First-principles data

Y-Ni-Al compound YNi$_4$Al in F$\bar{4}$3m; r2SCAN; unscreened free-carrier plasma energy ħω_p: 3.36 eV; ħω of the lowest plasmon: 14.77 eV; −ε′/ε″ (633 nm): 0.54; solar energy absorption of an opaque layer: 38 %; daylight transmission at 10 nm thickness: 33 %; average interband ε₂ between 800 and 2500 nm: 54
YbAu$_3$B$_2$ (ytterbium gold boride) in P6/mmm; HSE06 (remark: 4f levels left out); computed VBM–CBM gap: 0.00 eV
rock-salt lutetium monosulfide in Fm$\bar{3}$m; PBEsol; computed VBM–CBM gap: 0.00 eV
CoPt$_3$O$_8$ (cobalt platinum oxide) in R$\bar{3}$m; r²SCAN+rVV10; mean on-site force constant Φ$_{ii}$ of Co: 472 N/m; mean on-site force constant Φ$_{ii}$ of Pt: 707 N/m; mean on-site force constant Φ$_{ii}$ of O: 273 N/m
CsKAgBr3 in P21/m; r²SCAN+rVV10; DOS effective mass m$_d$* of the conduction band: 0.58 mₑ; effective density of states in the conduction band at 300 K: 1.1e+19 per cm³; energy difference between the first and second conduction bands: 1.49 eV; hole eff. mass: 4.2 mₑ; density of states effective mass of holes: 6.4 mₑ; N$_V$ (300 K): 4.1e+20 per cm³
CdCN2 in R-3m; r2SCAN; lowest ω$_{opt}$(Γ) (< 0 if imaginary): 197.2 1/cm; basal-plane (⊥ c) lattice thermal conductivity at T = 300 K: 6.542 W/mK
La-Ag-Sn compound La$_3$AgSn in C2/m; r2SCAN; density of states at the Fermi level with spin-orbit coupling: 0.83 per eV per atom
NdCr$_2$B$_6$ (neodymium chromium boride) in Immm; r2SCAN; volume: 9.5 Å³/atom
V$_2$Se$_3$ (vanadium selenide) in P$\bar{1}$; r2SCAN; hull distance: 4 meV atom⁻¹; cohesive energy per atom: 4.38 eV/atom; density: 5.56 g/cm3
inverse spinel Zn2SnO4 in Imma, Sn on Zn's site, site 4c at 0.25 0.25 0.25; HSE06 (remark: further charges may be stable); charge-state transition level (+2/+1) referenced to the VBM: 2.71 eV; charge-state transition level (+2/+1) under the CBM: 0.11 eV; charge-state transition level (+1/0) referenced to the VBM: 2.79 eV; charge-state transition level (+1/0) under the CBM: 0.03 eV
ordered AgGaSe$_{1.5}$S$_{0.5}$ in C2, F replacing Se (FSe), site 2a at 0 0.72 0; r²SCAN with HSE06 band edges; charge-state transition level (+1/-1) referenced to the VBM: 1.34 eV; charge-state transition level (+1/-1) under the CBM: 0.30 eV
LiLa2HfS5 in Cmc21; HSE06; computed VBM–CBM gap: 0.00 eV
pentacopper silicide in P$\bar{6}$2m; r2SCAN; volume-specific absorption cross-section σ$_{abs}$/V of a small sphere in H₂O (400–700 nm): 23 μm²/μm³; volume-specific absorption cross-section σ$_{abs}$/V of a small sphere in H₂O (700–1350 nm): 3.3 μm²/μm³
tetragonal TiSnO$_3$, (100) surface, terminated by a half layer of SnO, with TiO$_2$ beneath, from the bulk band edges; r2SCAN; VBM depth below vacuum: 4.68 eV
Ho3GaO6 in Cmc21; r²SCANh (remark: 4f moments left out); net spin moment: 0.00 μ_B/atom
Cs3Ce2US6 in C2/m; r²SCAN+rVV10; effective electron mass in the b direction: 0.53 mₑ; m$_e$* along a: 0.53 mₑ; electron effective mass perpendicular to the ab plane: 0.63 mₑ
RbCuPdF$_5$ (rubidium copper palladium fluoride) in Pnma; r2SCAN; ∂E$_g$/∂p: -38.7 meV/GPa; computed band gap volume deformation potential: 1.20 eV; computed slope of the minimum direct gap vs. ln(V/V$_0$): 1.20 eV; log-log slope of magnetic moment versus volume: -0.05; bulk modulus: 31.1 GPa
PdAu$_2$Sn$_2$Sb$_2$ (palladium gold tin antimonide) in C2/m; r²SCAN+SOC; density of states within about 0.2 eV of the Fermi energy: 0.413 states/eV per atom
ordered Hg$_{0.2}$Cd$_{0.8}$Te in R3m; HSE06 + SOC; thermoelectric power of the undoped crystal at 600 K with density-of-states scattering: -631 μV/K; thermoelectric power of the undoped crystal at 900 K with density-of-states scattering: -420 μV/K
RaMg$_2$TeS$_2$ in Immm; PBEsol; lowest ω$_{opt}$(Γ) (< 0 if imaginary): 23.45 1/cm
C$_{14}$H$_{11}$CrNO$_2$ in P$\bar{1}$; r²SCAN+rVV10; magnitude of C$_Q$(Cr): 20.2 MHz; highest Cr NQR frequency: 10.2 MHz
C$_{15}$H$_{18}$ClF$_2$NO in C2; r²SCAN+rVV10; CBM effective mass: 4.20 mₑ
VNbO4 in C2/c, (110) surface, 8.8 Å film; PBEsol; density of states within about 0.2 eV of the Fermi energy: 0.512 states/eV per atom; near-E$_F$ spin polarization: 73.22 %; largest local spin magnetic moment μ$_{spin}$: 1.393 μB
Y$_6$BiSb$_3$Te$_2$ in C2/m; r²SCAN+rVV10; Y 4d electron count per atom (filled states): 2.1; Bi 6s electron count per atom (filled states): 1.6; centre of gravity of the occupied Bi 6s states with respect to the Fermi energy: -11.36 eV; Bi 6p electron count per atom (filled states): 3.9; centre of gravity of the occupied Bi 6p states with respect to the Fermi energy: -2.72 eV; Sb 5s electron count per atom (filled states): 1.5